ScInGa2O6 (P-3m1), (10-10) surface, 5.7 Å film
functional: DFT-PBEsol
E_surf: 0.88 J/m^2

intermetallic Ti2TaAl3 (Pmmm), (110)-oriented surface, 9.2 Å film
functional: optB86b-vdW
remark: doubtful: it includes the strain energy of another functional's geometry
E_surf: 2.02 J/m^2

MgZnSe2 (P3m1), (11-20) surface, 8.2 Å film
functional: DFT-PBEsol
E_surf: 0.39 J/m^2

AlAsGaSb (R3m), (11-20)-oriented surface, 6.3 Å film
functional: DFT-PBEsol
E_surf: 0.67 J/m^2

magnesium thorium nitride (Mg2ThN2) (P-3m1), (0001)-oriented surface
functional: DFT-r2SCAN
E_surf: 0.59 J/m^2

thortveitite-type Ge2In2O7, (110)-oriented surface, 10.6 Å film
functional: SevenNet-0 (machine-learned potential)
E_surf: 0.73 J/m^2

chalcopyrite-type Sb2SnZn, (110)-oriented surface, 6.7 Å film
functional: optB88-vdW
remark: doubtful: it includes the strain energy of another functional's geometry
E_surf: 0.60 J/m^2

indium tin bromide (In3SnBr5) (P-1), (011)-oriented surface
functional: r2SCAN+rVV10
E_surf: 0.20 J/m^2

AgClO2Sr2 (R-3m), (0001)-oriented surface
functional: r2SCAN+rVV10
remark: may be polar
E_surf: 1.74 J/m^2

MgZnO2 (R-3m), (10-10) surface, 3.5 Å film
functional: rigid-ion Morse (force field)
E_surf: 1.82 J/m^2

Ti3MoAl2 (I4/mmm), (112) surface
functional: DFT-r2SCAN
E_surf: 2.25 J/m^2

intermetallic PdPt5Sn2 (I4mm), (105)-oriented surface
functional: DFT-r2SCAN
E_surf: 1.54 J/m^2

hafnium titanium silicide (HfTiSi2) (P21/m), (010)-oriented surface, 3.7 Å film
functional: DFT-PBEsol
remark: doubtful: it includes the strain energy of another functional's geometry
E_surf: 2.22 J/m^2

cubic antiperovskite AuCa3N, (100)-oriented surface
functional: r2SCAN+rVV10
E_surf: 0.80 J/m^2

C54 Si2Ti (Fddd), (001)-oriented surface, 10.6 Å film
functional: PET-MAD-S 1.6 (machine-learned potential)
E_surf: 1.95 J/m^2

zinc-blende CHf, (110)-oriented surface, 3.6 Å film
functional: PET-OMAD-S+D3(BJ) (machine-learned potential)
E_surf: 2.31 J/m^2
experiment: CHf (phase not stated): mean surface energy 1.825 J/m² (1773 K, multiphase equilibrium)